LiMg2Tl in Fm-3m, no. 225 by HSE06 + SOC → 300 K intrinsic carrier concentration 1.4e+21 per cm³, 600 K intrinsic carrier concentration 1.4e+21 per cm³, 900 K intrinsic carrier concentration 1.5e+21 per cm³
GeP2Se6 in R3 by HSE06 + SOC → 600 K intrinsic carrier concentration 4.8e+15 per cm³, 900 K intrinsic carrier concentration 3.1e+17 per cm³
NaCdAs in Pnma by r2SCAN + SOC (remark: The undoped crystal's own electrons and holes change the coefficient by 10 μV/K or more up to 10¹⁹ per cm³ at 300 K, up to 10¹⁹ at 600 K and up to 10²⁰ at 900 K, and the second set's often at heavier doping and lower temperature too. Those values, of which some even have their sign reversed, hang on the gap, and on giving electrons and holes the same relaxation time. r2SCAN can close a real gap. HSE06 gives these bands a gap of 0.14 eV) → 300 K intrinsic carrier concentration 3.5e+17 per cm³, 600 K intrinsic carrier concentration 2e+18 per cm³, 900 K intrinsic carrier concentration 5.6e+18 per cm³
CuPt-ordered In2AsP in R3m by HSE06 + SOC → 600 K intrinsic carrier concentration 4.2e+15 per cm³, 900 K intrinsic carrier concentration 1e+17 per cm³
Ba2MgAsP in Cmc21 by r2SCAN + SOC → 600 K intrinsic carrier concentration 2.2e+14 per cm³, 900 K intrinsic carrier concentration 3.2e+16 per cm³
Sr4Bi2O in P21/m by r2SCAN + SOC (remark: The undoped crystal's own electrons and holes change the coefficient by 10 μV/K or more up to 10¹⁹ per cm³ at 600 K and up to 10²⁰ at 900 K, and the second set's often at heavier doping and lower temperature too. Those values, of which some even have their sign reversed, hang on the gap, and on giving electrons and holes the same relaxation time. r2SCAN usually makes a gap too narrow. HSE06 gives these bands a gap of 0.14 eV) → 300 K intrinsic carrier concentration 4.8e+16 per cm³, 600 K intrinsic carrier concentration 1.2e+18 per cm³, 900 K intrinsic carrier concentration 6e+18 per cm³
ScAl3C3 in P63/mmc, no. 194 by HSE06 + SOC → 600 K intrinsic carrier concentration 3.7e+16 per cm³, 900 K intrinsic carrier concentration 7.9e+17 per cm³
cadmium tin phosphide chalcopyrite by r2SCAN + SOC (remark: The undoped crystal's own electrons and holes change the coefficient by 10 μV/K or more up to 10¹⁸ per cm³ at 900 K, and the second set's often at heavier doping and lower temperature too. Those values hang on the gap, and on giving electrons and holes the same relaxation time. r2SCAN usually makes a gap too narrow. HSE06 gives these bands a gap of 1.24 eV) → 600 K intrinsic carrier concentration 2.8e+15 per cm³, 900 K intrinsic carrier concentration 9.7e+16 per cm³
Cu2GeO3 in Imm2, no. 44 by r2SCAN + SOC (remark: The undoped crystal's own electrons and holes change the coefficient by 10 μV/K or more up to 10²⁰ per cm³ at 300 K, up to 10²¹ at 600 K and up to 10²¹ at 900 K, and the second set's often at heavier doping and lower temperature too. Those values, of which some even have their sign reversed, hang on the gap, and on giving electrons and holes the same relaxation time. r2SCAN can close a real gap. HSE06 gives these bands a gap of 1.30 eV) → 300 K intrinsic carrier concentration 1.8e+19 per cm³, 600 K intrinsic carrier concentration 5.9e+19 per cm³, 900 K intrinsic carrier concentration 1.3e+20 per cm³
hexagonal GST by HSE06 + SOC → 300 K intrinsic carrier concentration 1.3e+16 per cm³, 600 K intrinsic carrier concentration 9.1e+17 per cm³, 900 K intrinsic carrier concentration 6.6e+18 per cm³
Cu2InAlSe4 in I-4, no. 82 by HSE06 + SOC → 900 K intrinsic carrier concentration 5e+15 per cm³
Sn5TeS4 in C2/m, no. 12 by r2SCAN + SOC (remark: The undoped crystal's own electrons and holes change the coefficient by 10 μV/K or more up to 10¹⁹ per cm³ at 300 K, up to 10¹⁹ at 600 K and up to 10²⁰ at 900 K, and the second set's often at heavier doping and lower temperature too. Those values hang on the gap, and on giving electrons and holes the same relaxation time. r2SCAN can close a real gap. HSE06 gives these bands no gap) → 300 K intrinsic carrier concentration 2.5e+18 per cm³, 600 K intrinsic carrier concentration 1.2e+19 per cm³, 900 K intrinsic carrier concentration 3.1e+19 per cm³
VRuAs in F-43m by r2SCAN + SOC (remark: The undoped crystal's own electrons and holes change the coefficient by 10 μV/K or more up to 10¹⁹ per cm³ at 600 K and up to 10²⁰ at 900 K, and the second set's often at heavier doping and lower temperature too. Those values, of which some even have their sign reversed, hang on the gap, and on giving electrons and holes the same relaxation time. r2SCAN usually makes a gap too narrow. HSE06 gives these bands a gap of 1.08 eV) → 300 K intrinsic carrier concentration 1.4e+16 per cm³, 600 K intrinsic carrier concentration 2.9e+18 per cm³, 900 K intrinsic carrier concentration 2.6e+19 per cm³
beta-zirconium nitride iodide by r2SCAN + SOC (remark: The undoped crystal's own electrons and holes change the coefficient by 10 μV/K or more up to 10¹⁸ per cm³ at 600 K and up to 10¹⁹ at 900 K, and the second set's often at heavier doping and lower temperature too. Those values hang on the gap, and on giving electrons and holes the same relaxation time. r2SCAN usually makes a gap too narrow. HSE06 gives these bands a gap of 1.07 eV) → 300 K intrinsic carrier concentration 2.7e+14 per cm³, 600 K intrinsic carrier concentration 2.6e+17 per cm³, 900 K intrinsic carrier concentration 3.2e+18 per cm³
In2MoO6 in P42/mnm, no. 136 by r2SCAN + SOC (remark: The undoped crystal's own electrons and holes change the coefficient by 10 μV/K or more up to 10¹⁸ per cm³ at 900 K, and the second set's often at heavier doping and lower temperature too. Those values hang on the gap, and on giving electrons and holes the same relaxation time. r2SCAN usually makes a gap too narrow. HSE06 gives these bands a gap of 2.32 eV) → 900 K intrinsic carrier concentration 4.3e+16 per cm³
Au2SeS in Cm, no. 8 by r2SCAN + SOC (remark: The undoped crystal's own electrons and holes change the coefficient by 10 μV/K or more up to 10¹⁸ per cm³ at 300 K, up to 10¹⁹ at 600 K and up to 10²⁰ at 900 K, and the second set's often at heavier doping and lower temperature too. Those values, of which some even have their sign reversed, hang on the gap, and on giving electrons and holes the same relaxation time. r2SCAN usually makes a gap too narrow. HSE06 gives these bands a gap of 0.55 eV) → 300 K intrinsic carrier concentration 2.3e+17 per cm³, 600 K intrinsic carrier concentration 7e+18 per cm³, 900 K intrinsic carrier concentration 2.8e+19 per cm³